Computed values

Crystal, Space group, System, Method, Highest power factor over relaxation time (300 K) [×10¹⁰ W/(m K² s)], Highest power factor over relaxation time (600 K) [×10¹⁰ W/(m K² s)], Highest power factor over relaxation time (900 K) [×10¹⁰ W/(m K² s)]
BiLa3O4Se3, "Amm2, no. 38", electron carriers, r2SCAN+SOC, 9.4, 26, 47